{"formula": "NaCl-type gallium monoarsenide", "xc": "r2SCAN", "volume of the conventional unit cell (Z = 4) [Å³]": 151.3}
{"formula": "BeNaP", "sg": "P63/mmc", "xc": "LDA", "volume of the conventional unit cell [Å³]": 97.48, "number of atoms in the cell": 6}